{"formula": "Si", "case": "Mo migration by the interstitial mechanism, diamond-cubic, charge 0", "xc": "r2SCAN", "remark": "At the highest saddle the closed shell isn't the lowest electronic state; If the spin changes on the way, to 2 unpaired electrons, the barrier in r2SCAN could be as low as 2.26 eV; If the spin changes on the way, to 2 unpaired electrons, the barrier in HSE06 could be as low as 2.20 eV; If the spin changes on the way, to 4 unpaired electrons, the barrier in r2SCAN in the smaller cell could be as low as 2.32 eV", "E_mig for diffusion in three dimensions [eV]": 2.60}
{"formula": "SnWO₄(010) (Pnna) with a TaS₂(0001) (P6₃/mmc) overlayer", "xc": "r2SCAN+rVV10", "minimum distance across the interface d_min [Å]": 3.08, "interface dipole Δ [eV]": 0.942}